At the r²SCAN level, BeAl₁₃P₄As₁₀ (space group C2) shows a lattice constant a of 5.585 Å, a lattice constant b of 39.13 Å and a lattice constant c of 5.585 Å. At the r²SCAN level, Mg₄NiPtIn₂ (space group P-6m2) shows a bulk modulus of 80 GPa. According to r2SCAN+rVV10, C₄H₈Cl₂O (space group C2/c) has an electron density of states mass of 7.8 m_e, an effective density of conduction states at 300 K of 5.5e+20 per cm³, a distance to the next conduction band of 0.00 eV, a hole mass of 13 m_e, a hole density of states mass of 11 m_e and an effective density of valence states at 300 K of 8.8e+20 per cm³. According to r²SCAN, Ti₃Rh₅ (space group Pbam) has a highest phonon frequency of 323 cm-1, a mean phonon frequency of 176 cm-1, a Debye temperature of the mean phonon frequency of 337 K, a widest phonon gap of 0 cm-1, a zero point energy of 32.7 meV/atom and an isochoric specific heat at 298 K of 0.284 J/(g K). At the r2SCAN+rVV10 with HSE06 band edges level, a tetragonal TlSe(211)/cubic RbAu(110) junction shows a valence offset (film less substrate) of -0.0688 eV and a conduction offset (film less substrate) of 0.274 eV. At the r2SCAN+rVV10 level, AgCdAlTe₃ (space group Cm) shows an energy above hull of 20 meV/atom, a cohesive energy of 3.04 eV/atom, a density of 5.50 g/cm³ and a formation energy with spin-orbit coupling of -0.409 eV/atom. At the r2SCAN+rVV10 level, CaMgSbI (space group R-3m) shows a hole mass (in the ab plane) of 0.62 m_e. At the r2SCAN+rVV10 level, the (11-26) surface of BiGeTe3 (space group P-31m) (ending in Te (out of BiGeTe3) over Ge0.5Te1.5 (out of BiGeTe3), BiGe0.5Te1.5 (out of BiGeTe3), BiGeTe2 (out of BiGeTe3) and BiGeTe3, from the bulk band edges) shows a surface ionization energy of 4.96 eV.